First-principles data

DFT-r2SCAN gives tetragonal ZnPt₃V₂ (P4/mmm) a shortest V–Pt bond length of 2.69 angstrom and a shortest Pt–Zn bond length of 2.70 angstrom. r2SCAN with spin–orbit coupling gives TlScSe2 (R-3m) (remark: The undoped crystal's own electrons and holes change the coefficient by 10 μV/K or more up to 10¹⁸ per cm³ at 900 K, and the second set's often at heavier doping and lower temperature too. Those values hang on the gap, and on giving electrons and holes the same relaxation time. r2SCAN usually makes a gap too narrow. HSE06 gives these bands a gap of 0.88 eV) a ratio of a-axis electrical conductivity to relaxation time at 600 K without doping of 0.0060 ×10¹⁸ per Ω m s, a ratio of a-axis electrical conductivity to relaxation time at 900 K without doping of 0.11 ×10¹⁸ per Ω m s, a σ_c/τ (undoped, 600 K) of 0.014 ×10¹⁸ per Ω m s and a σ_c/τ (undoped, 900 K) of 0.26 ×10¹⁸ per Ω m s.